Calculated properties

## Ca2VO4Cl in Pbcm, S on Cl's site
r2SCAN with HSE06 band edges results
ε(-/0) − Ev: 2.72 eV
Ec − ε(-/0): 2.21 eV

## SrZr0.5Sn0.5O3/SrZr0.75Sn0.25O3 interface, coherently strained to (001)-oriented SrZr0.5Sn0.5O3
a dielectric-dependent hybrid + SOC results
remark: this method failed a lab check: barrier for electrons
band offset CBM(second layer) − CBM(first layer): -0.326 eV

## Cu1 P2 Si1 in I-42d
DFT (PBEsol) results
remark: without LO-TO splitting
maximum zone-center phonon frequency (no LO-TO splitting): 459 cm⁻¹

## Ga2 Pt9 Sn1 in P4/mmm
r2SCAN meta-GGA results
volume per atom: 15.4 A^3/atom